Simulation summary

RbSr2Ca3 in P4/mmm by PBEsol+D3(BJ) => volume of the conventional unit cell (Z = 1) 279.8 Å³, volume per atom 46.63 Å³
La3YO in Pm-3m by sX-LDA => volume of the conventional unit cell 134.7 Å³, number of formula units Z 1
CsCl-type IrAl by PET-OMat-S (machine-learned potential) => volume of the conventional unit cell (Z = 1) 27.39 Å³
SnGeTe2 in Cm by revPBE => volume of the conventional unit cell (8 atoms) 259.2 Å³
HfSi2N4 in R-3m by DFT-r2SCAN => volume of the conventional unit cell (hexagonal axes) 246.3 Å³, number of atoms in the cell 21
rock-salt calcium selenide in Fm-3m by PET-OMAD-S (machine-learned potential) => volume of the conventional unit cell (8 atoms) 202.0 Å³
Zn2SSe in P-4m2 by DFT-r2SCAN => volume of the conventional unit cell 168.8 Å³, number of formula units Z 2, volume per atom 21.10 Å³
1T-zirconium diselenide by MS2 => volume of the conventional unit cell 80.16 Å³, number of atoms in the cell 3
Sn2Si3CGe4 in Imm2 by PET-OMAD-S (machine-learned potential) => volume of the conventional unit cell 423.2 Å³, number of formula units Z 2, volume per atom 21.16 Å³
Na2AlGaS4 in I-4 by r2SCAN+D3(BJ) => volume of the conventional unit cell 352.5 Å³, number of atoms in the cell 16
Mg2Al17 in R-3m by DFT-r2SCAN => volume of the conventional unit cell (hexagonal axes, Z = 3) 1014 Å³
TiRhAl2 in P-6m2 by BEEF-vdW => volume of the conventional unit cell (4 atoms) 62.11 Å³
Cu3AgCd2Ge2S4Se4 in C2 by DFT-r2SCAN => volume of the conventional unit cell (32 atoms) 708.5 Å³
SbGa3P3As in R3m by GFN1-xTB (tight binding) => volume of the conventional unit cell (hexagonal axes, Z = 3) 576.0 Å³
CsMgScSe2S in P2/m by r2SCAN+rVV10 => volume of the conventional unit cell (12 atoms) 298.8 Å³
Cd4S3Te in Pm by PET-OMat-S (machine-learned potential) => volume of the conventional unit cell 227.9 Å³, number of formula units Z 1
Si3Ge8C in Pm by PET-OMat-S (machine-learned potential) => volume of the conventional unit cell (12 atoms) 246.3 Å³, volume per atom 20.52 Å³
Sr2TiRuO6 in I4/m by r2SCAN+U => volume of the conventional unit cell 240.2 Å³, number of formula units Z 2
CdSe2O5 in C2/c by DFT-r2SCAN => volume of the conventional unit cell 486.1 Å³, number of atoms in the cell 32, volume per atom 15.19 Å³
HgBeZnTe3 in P3m1 by HSE12s => volume of the conventional unit cell (Z = 1) 172.7 Å³, volume per atom 28.78 Å³
Nb10PdPt in C2/m by DFT-PBEsol => volume of the conventional unit cell (24 atoms) 407.7 Å³
ScMgAu2 in P4/mmm by r2SCAN+SOC => volume of the conventional unit cell 73.56 Å³, number of atoms in the cell 4, volume per atom 18.39 Å³
Ga9Ge2SiBiAs5 in Cm by DFT-r2SCAN => volume of the conventional unit cell 847.8 Å³, number of formula units Z 2
Ba3Ca4O7 in Immm by SevenNet-0 (machine-learned potential) => volume of the conventional unit cell 497.7 Å³, number of atoms in the cell 28, volume per atom 17.78 Å³